DFT results

When Cs2TiWN4 [I-4] is calculated with r2SCAN (remark: doubtful), the reciprocal of the direction-averaged inverse hole effective mass is 0.601 m_0.